Calculations on the (100) facet of Pd3Ag8 (No. 12) (8.6 Å slab) with mBEEF (remark: doubtful: it includes the strain energy of another functional's geometry) yield a surface energy per unit area of 0.97 J m⁻².

With r²SCAN+rVV10, we obtain for P63/mmc GaSe (0001) with a Cmcm ScGe2 (010) overlayer (remark: this method failed a lab check: work of separation) an interfacial work of separation of 0.62 J m⁻².

With r²SCAN+rVV10 with HSE06 band edges, we obtain for P substituting for S in r-BS (under the most favorable growth conditions for the defect) a formation energy in the +1 charge state with the Fermi level at the valence band maximum of 2.18 eV, a formation energy in the 0 charge state with the Fermi level at the valence band maximum of 1.38 eV and a formation energy in the -1 charge state with the Fermi level at the valence band maximum of 2.29 eV.

With r²SCAN+rVV10, we obtain for amorphous Si24Ge16S44Se16 (remark: a learned potential made the glass; this method failed its lab check; its conductivities tend to be low) an Allen–Feldman thermal conductivity κ_AF at 300 K of 0.198 W m-1 K-1 and a thermal diffusivity coefficient at 300 K of 0.151 mm²/s.

Calculations on CrMnIr2 (No. 123) with r2SCAN yield an elastic constant C11 of 369 GPa, an elastic constant C12 of 145 GPa, an elastic constant C13 of 173 GPa, an elastic constant C33 of 323 GPa, an elastic constant C44 of 201 GPa and an elastic constant C66 of 201 GPa.

With r2SCAN, we obtain for Ra2PdO3 (Immm) a b-axis hole mass m_h,b of 1.1 m_0 and a hole effective mass along a of 1.3 m_0.

With HSE06, we obtain for a vacant vanadium site in BiZn2VO6 (No. 2) a (+2/+1) defect level above the top of the valence band of 0.49 eV, a (+2/+1) defect level below the bottom of the conduction band of 3.56 eV, a (+1/0) defect level above the top of the valence band of 1.99 eV, a (+1/0) defect level below the bottom of the conduction band of 2.05 eV, a (0/-1) defect level above the top of the valence band of 2.00 eV and a (0/-1) defect level below the bottom of the conduction band of 2.04 eV.

Calculations on AgCu5Pt6O12 (P2/m) with r2SCAN yield a magnetic moment of 0.00 μB per atom.

Calculations on MnAlSi (No. 107) (evaluated at temperature T = 600 K) with r2SCAN yield a phonon frequency below which 50% of the heat is carried for a grain size of 100 nm of 216 cm⁻¹ and a phonon frequency below which 90% of the heat is carried for a grain size of 100 nm of 353 cm⁻¹.

Calculations on C18H13BrS (No. 2) with r²SCAN+rVV10 yield an E above hull of 165 meV per atom, a cohesive energy of 5.23 eV per atom and a ρ_calc of 1.69 g/cc.

With HSE06, we obtain for a vacant Ge site in GeP2 (No. 55) (Wyck. 4h, x/a = 0.2, y/b = 0.77, z/c = 0.5) (remark: further charges may be stable) a (0/-1) defect level above the top of the valence band of 1.41 eV and a (0/-1) defect level below the bottom of the conduction band of 0.23 eV.

Calculations on a random alloy of FeSi0.233Rh0.767 (Pm-3m) with r2SCAN (remark: The cell didn't keep the structure that is given, since its atoms moved up to 1.5 Å from their sites and it was strained by 24%, so its values are those of a distorted form) yield a heat of mixing of 65.0 meV per atom, a regular solution parameter Ω of 0.727 eV per shared site, a total spin moment per atom of 1.80 μB per atom, a ρ_calc of 9.04 g/cc and a (V − V_Vegard)/V_Vegard of 12.9 %.

Calculations on electrons in the conduction band of NbO2 (No. 88) with r²SCAN with spin–orbit coupling (remark: The undoped crystal's own electrons and holes change the coefficient by 10 μV/K or more up to 10¹⁹ per cm³ at 600 K and up to 10²⁰ at 900 K, and the second set's often at heavier doping and lower temperature too. Those values hang on the gap, and on giving electrons and holes the same relaxation time. r2SCAN usually makes a gap too narrow. HSE06 gives these bands a gap of 1.27 eV) yield a thermopower at 900 K for a doping level of 1e+18 cm⁻³ of -284 μV/K, a thermopower at 900 K for a doping level of 1e+19 cm⁻³ of -302 μV/K, a thermopower at 900 K for a doping level of 1e+20 cm⁻³ of -308 μV/K and a thermopower at 900 K for a doping level of 1e+21 cm⁻³ of -153 μV/K.

Calculations on TaAlB4 (No. 71) with r2SCAN yield a Drude plasma energy ħΩ_p of 5.12 eV, an RMS Fermi velocity of 7.73 ×10⁵ m/s, a figure of merit ρ_0λ of 15.7 ×10⁻¹⁶ Ω m², an ω_p,min of 4.96 eV, a maximum plasma frequency of 5.38 eV and a resistivity × MFP along the best axis of 14.2 ×10⁻¹⁶ Ω m².

With r²SCAN+rVV10, we obtain for In4AsP3 (P-43m) a ρ_calc of 4.98 g/cc, a decomposition energy (negative if stable) of 4 meV per atom and a cohesive energy of 3.39 eV per atom.

With r2SCAN, we obtain for Mg5S3Te2 (No. 71) a calculated energy band gap of 0.84 eV.

Calculations on CaSc2Ru (P4/mmm) with HSE06 yield a calculated energy band gap of 0.00 eV.

With r2SCAN, we obtain for Zr6GaSb2 (No. 189) an elastic constant C11 of 209 GPa, an elastic constant C12 of 83.9 GPa, an elastic constant C13 of 80.1 GPa, an elastic constant C33 of 159 GPa and an elastic constant C44 of 71.4 GPa.

With r2SCAN, we obtain for Ca2NiPt4Si3 (No. 115) a minimum Pt–Si interatomic distance of 2.34 Å, a minimum Ni–Pt interatomic distance of 2.47 Å and a minimum Ca–Pt interatomic distance of 3.12 Å.

Calculations on electrons in the conduction band of SrV2O6 (No. 15) with HSE06 with spin–orbit coupling yield a maximum power factor per unit relaxation time (PF/τ) at 300 K of 14 ×10¹⁰ W/(m K² s), a maximum power factor per unit relaxation time (PF/τ) at 600 K of 26 ×10¹⁰ W/(m K² s) and a maximum power factor per unit relaxation time (PF/τ) at 900 K of 29 ×10¹⁰ W/(m K² s).

Calculations on FrFePO4·6H2O (Imm2) with r²SCAN+U yield an electron DOS effective mass of 0.31 m_0, a conduction-band effective DOS at 300 K of 4.2e+18 cm^-3, an energy distance to the next-lowest conduction band with the same spin orientation of 0.40 eV, an opposite-spin CB edge relative to the overall CB minimum of 0.08 eV, a DOS effective mass m*_DOS (holes) of 23 m_0 and a valence band effective density of states N_v at 300 K of 2.8e+21 cm^-3.

Calculations on MgZrIr4Zn2 (P4/mmm) with r2SCAN yield a Zr 4d partial density of states at the Fermi level per eV per Zr atom of 0.28, an Ir 5d partial density of states at the Fermi level per eV per Ir atom of 0.36 and a Zn 3d partial density of states at the Fermi level per eV per Zn atom of 0.013.

With r²SCAN+rVV10, we obtain for LaPdBr (No. 164) a m_e* (∥ ab) of 4.5 m_0 and a m_e* along c of 17 m_0.

Calculations on La4Pd12Ga (No. 229) with r2SCAN (remark: metallic, and in good metals electrons carry most of the heat) yield a B/G ratio of 4.76, a speed of longitudinal sound waves of 3.95 km s⁻¹, a transverse sound velocity of 1.60 km s⁻¹, a mean sound velocity v_m of 1.81 km s⁻¹, a Debye temperature θ_D of 203 K and a minimum lattice thermal conductivity of 0.56 W m-1 K-1.